Crystal & Symmetry & Method & Result \\
\hline
Ni2Co3Te3O16 & Cm, #8 & r²SCAN+U & electron density-of-states effective mass 1.3 m₀; effective conduction band density of states (300 K) 3.7e+19 per cm³; energy difference from the first conduction band to the next with the same spin 0.49 eV; opposite-spin CB edge relative to the overall CB minimum 0.29 eV; hole effective mass m_p* 4.2 m₀; hole density-of-states effective mass 9.0 m₀ \\
Y2Pt2O7 & Fd-3m & r2SCAN meta-GGA & electron density-of-states effective mass 2.0 m₀; effective conduction band density of states (300 K) 7e+19 per cm³; E_CB2 − E_CB1 0.00 eV; hole effective mass m_p* 1.8 m₀; hole density-of-states effective mass 5.9 m₀; valence band effective density of states N_v at room temperature 3.6e+20 per cm³ \\
MgZn2IrO6 & R3, #146 & r2SCAN meta-GGA & electron density-of-states effective mass 2.8 m₀; effective conduction band density of states (300 K) 1.2e+20 per cm³; energy difference from the first conduction band to the next with the same spin 0.24 eV; hole effective mass m_p* 2.5 m₀; hole density-of-states effective mass 3.7 m₀; valence band effective density of states N_v at room temperature 1.8e+20 per cm³ \\
Rb3LaPm2O6 & C2/m & r2SCAN meta-GGA & electron density-of-states effective mass 1.4 m₀; effective conduction band density of states (300 K) 4e+19 per cm³; E_CB2 − E_CB1 0.68 eV; hole effective mass m_p* 4.2 m₀; hole density-of-states effective mass 7.7 m₀; valence band effective density of states N_v at room temperature 5.4e+20 per cm³ \\
PdB2S4O16 & P-1, #2 & r²SCAN+rVV10 & electron density-of-states effective mass 27 m₀; effective conduction band density of states (300 K) 3.5e+21 per cm³; E_CB2 − E_CB1 3.70 eV; hole effective mass m_p* 34 m₀; hole density-of-states effective mass 16 m₀; valence band effective density of states N_v at room temperature 1.6e+21 per cm³ \\
TlPaTeO6 & P-31c & r2SCAN meta-GGA & electron density-of-states effective mass 20 m₀; effective conduction band density of states (300 K) 2.2e+21 per cm³; E_CB2 − E_CB1 0.00 eV; hole effective mass m_p* 0.93 m₀; hole density-of-states effective mass 1.0 m₀; valence band effective density of states N_v at room temperature 2.6e+19 per cm³ \\
CmAtBr2 & C2/m, #12 & r²SCAN+rVV10 & electron density-of-states effective mass 28 m₀; effective conduction band density of states (300 K) 3.6e+21 per cm³; energy difference from the first conduction band to the next with the same spin 0.03 eV; hole effective mass m_p* 1.0 m₀; in-plane hole effective mass m*_h,∥ 1.3 m₀; hole density-of-states effective mass 1.5 m₀ \\
Cs2CeAs2O6 & C2/m & r²SCAN+rVV10 & electron density-of-states effective mass 47 m₀; effective conduction band density of states (300 K) 8e+21 per cm³; E_CB2 − E_CB1 0.16 eV; hole effective mass m_p* 2.0 m₀; in-plane hole effective mass m*_h,∥ 2.3 m₀; hole density-of-states effective mass 3.3 m₀ \\
Ca2AgGaF8 & Cmmm, #65 & r2SCAN meta-GGA & electron density-of-states effective mass 0.62 m₀; effective conduction band density of states (300 K) 1.2e+19 per cm³; E_CB2 − E_CB1 2.84 eV; hole effective mass m_p* 4.1 m₀; hole density-of-states effective mass 10 m₀; valence band effective density of states N_v at room temperature 7.9e+20 per cm³ \\
Cs3Ho3PuS8 & R-3m & r²SCAN+rVV10 & electron density-of-states effective mass 6.1 m₀; effective conduction band density of states (300 K) 3.8e+20 per cm³; energy difference from the first conduction band to the next with the same spin 0.09 eV; opposite-spin CB edge relative to the overall CB minimum 1.14 eV; hole effective mass m_p* 1.9 m₀; hole density-of-states effective mass 2.0 m₀ \\
AgIn5Se8 & C2, #5 & r²SCAN+rVV10 & electron density-of-states effective mass 0.13 m₀; effective conduction band density of states (300 K) 1.2e+18 per cm³; E_CB2 − E_CB1 1.09 eV; hole effective mass m_p* 0.78 m₀; hole density-of-states effective mass 0.89 m₀; valence band effective density of states N_v at room temperature 2.1e+19 per cm³ \\
LaInS3 & P21/m, #11 & r²SCAN+rVV10 & electron density-of-states effective mass 1.8 m₀; effective conduction band density of states (300 K) 6.2e+19 per cm³; E_CB2 − E_CB1 0.40 eV; hole effective mass m_p* 1.0 m₀; hole density-of-states effective mass 4.0 m₀; valence band effective density of states N_v at room temperature 2e+20 per cm³ \\